- A15 niobium stannide: HSE06 unit-cell volume (8 atoms) 147.7 Å³
- Ca2EuB6 (space group P6/mmm): r²SCAN cell volume (Z = 1) 112.0 Å³
- Ga2Os (space group Fddd): SOGGA11-X cell volume (Z = 8) 338.6 Å³, volume per atom 14.11 Å³
- Cd2TaTi (space group P4/mmm): r²SCAN conventional cell volume (4 atoms) 74.45 Å³, volume per atom 18.61 Å³
- SnTeZr (space group P4/nmm): PBE+D3(BJ) volume of the unit cell (6 atoms) 142.4 Å³
- CaMg (space group Cmmm): PBE unit cell volume 377.2 Å³, number of formula units Z 6, volume per atom 31.44 Å³
- copper(I) dicyanamide (space group Cmcm): PBEsol+D3(BJ) cell volume V (24 atoms) 280.9 Å³
- Au6InSn (space group Fm-3m): MS2 volume of the conventional unit cell 575.5 Å³, number of formula units Z 4, volume per atom 17.98 Å³
- Al3CaZn (space group I4mm): r²SCAN unit cell volume 197.1 Å³, number of atoms in the cell 10
- InNaSe2 (space group P-3m1): LDA volume of the unit cell (Z = 1) 91.52 Å³, volume per atom 22.88 Å³
- molybdenum (space group Im-3m): r²SCAN volume of the unit cell 31.36 Å³, number of atoms in the cell 2
- CoPd2Ni (space group P4/mmm): r²SCAN (remark: doubtful: it relaxed to a cell whose proportions differ from the given one's by over 8%) unit cell volume (Z = 1) 52.61 Å³